Calculated properties

Compound, Functional, Cell volume per atom [Å³ per atom]
Heusler HfPd₂Sn, DFT-HSE06, 17.6